First-principles data

Compound; Symmetry; System; Theory; Remark; Result; measured
SeTeZr; I2₁2₁2₁; +1% axial strain in the [010] direction; DFT-PBEsol; -; "strong-absorption onset (α = 10 μm⁻¹) 1.545 eV; reflectance at 589 nm 38.32 %; real part of the complex refractive index at 589 nm 3.773; extinction coefficient κ (λ = 589 nm) 1.298; real part of the complex refractive index at 193 nm 1.481; extinction coefficient κ (λ = 193 nm) 1.251"; -
strontium lead magnesium hydride SrPbMgH₆; P3m1; +1.2% shear, axes [0001] and [1-100]; TM; -; "strong-absorption onset (α = 10 μm⁻¹) 3.007 eV; reflectance at 589 nm 24.85 %; real part of the complex refractive index at 589 nm 2.988; extinction coefficient κ (λ = 589 nm) 0.000; real part of the complex refractive index at 193 nm 1.535; extinction coefficient κ (λ = 193 nm) 1.701"; -
HSbTe₂; C2/m; -; SCAN+rVV10; -; "strong-absorption onset (α = 10 μm⁻¹) 1.496 eV; reflectance at 589 nm 48.93 %; real part of the complex refractive index at 589 nm 4.737; extinction coefficient κ (λ = 589 nm) 2.047; real part of the complex refractive index at 193 nm 1.190; extinction coefficient κ (λ = 193 nm) 1.332"; -
strontium bismuth oxide SrBi₂O₆; P-31m; +1% axial strain in the [11-20] direction; DFT-PBEsol; -; "strong-absorption onset (α = 10 μm⁻¹) 2.429 eV; reflectance at 589 nm 20.12 %; real part of the complex refractive index at 589 nm 2.590; extinction coefficient κ (λ = 589 nm) 0.284; real part of the complex refractive index at 193 nm 2.369; extinction coefficient κ (λ = 193 nm) 0.676"; -
Ba₂BiCdP; Cmc2₁; -; DFT-r2SCAN; doubtful: this method may have relaxed the cell to another structure than the given one; "strong-absorption onset (α = 10 μm⁻¹) 1.694 eV; reflectance at 589 nm 40.39 %; real part of the complex refractive index at 589 nm 4.107; extinction coefficient κ (λ = 589 nm) 1.216; real part of the complex refractive index at 193 nm 1.164; extinction coefficient κ (λ = 193 nm) 1.800"; -
As₄S₃Se₂; C2/c; -2.4% axial strain in the [100] direction; revPBE0; -; "strong-absorption onset (α = 10 μm⁻¹) 2.799 eV; reflectance at 589 nm 27.17 %; real part of the complex refractive index at 589 nm 3.178; real part of the complex refractive index at 193 nm 2.259; extinction coefficient κ (λ = 193 nm) 1.804"; -
strontium hafnium platinum oxide Sr₂HfPtO₆; Fm-3m; -; DD-RSH-CAM; -; "strong-absorption onset (α = 10 μm⁻¹) 6.085 eV; reflectance at 589 nm 11.66 %; real part of the complex refractive index at 589 nm 2.037; extinction coefficient κ (λ = 589 nm) 0.000; real part of the complex refractive index at 193 nm 2.502; extinction coefficient κ (λ = 193 nm) 0.259"; -
NiAs-type BaO; P63/mmc; -; DFT-r2SCAN; -; "strong-absorption onset (α = 10 μm⁻¹) 4.125 eV; reflectance at 589 nm 13.32 %; real part of the complex refractive index at 589 nm 2.150; extinction coefficient κ (λ = 589 nm) 0.000; real part of the complex refractive index at 193 nm 2.283"; BaO (rock-salt, Fm-3m): refractive index 1.98 (at 589 nm)
gold chloride AuCl₃; P2₁/c; +2.25% equibiaxial strain in (001); revPBE0; -; "strong-absorption onset (α = 10 μm⁻¹) 3.535 eV; reflectance at 589 nm 13.35 %; real part of the complex refractive index at 589 nm 2.151; extinction coefficient κ (λ = 589 nm) 0.000; real part of the complex refractive index at 193 nm 1.538; extinction coefficient κ (λ = 193 nm) 1.251"; -